CoLiP$_2$O$_7$ (P2$_1$) was studied in hybrid DFT (HSE06), where its calculated bandgap energy equals 2.90 eV.
NbTaTe$_4$ (P1) was studied in hybrid DFT (HSE06), where its calculated bandgap energy equals 0.00 eV.
C6H14N4O4Se2 (P-1) was studied in HSE06+D3(BJ), where its calculated bandgap energy equals 3.23 eV.
Within hybrid DFT (HSE06), Ce$_2$LiCsS$_4$ (Cmcm) is found to have a calculated bandgap energy of 2.71 eV.
As$_2$O$_3$ (Pnma) was studied in rev-vdW-DF2, where its calculated bandgap energy equals 2.29 eV. In the lab, As2O3 (monoclinic, P21/c) shows a band gap of 4.0 eV.
jarandolite (CaB$_3$O$_7$H$_3$) was studied in hybrid DFT (HSE06), where its calculated bandgap energy equals 7.73 eV.
Within HSE12s, Ta2WSi3C6 (P3m1) is found to have a calculated bandgap energy of 0.00 eV.
SnLaF$_7$ (P2$_1$/c) was studied in hybrid DFT (HSE06), where its calculated bandgap energy equals 7.83 eV.
Zn$_4$Se$_3$S (R3m) was studied in G0W0 with spin-orbit coupling, where its calculated bandgap energy equals 2.73 eV.
Within hybrid DFT (HSE06), OsLiNa$_4$O$_6$ (C2/m) is found to have a calculated bandgap energy of 1.55 eV.
PaMn$_3$O$_8$ (C2/m) was studied in hybrid DFT (HSE06), where its calculated bandgap energy equals 0.00 eV.
Within hybrid DFT (HSE06), PtGe$_2$O$_6$ (P4$_2$/mnm) is found to have a calculated bandgap energy of 3.38 eV.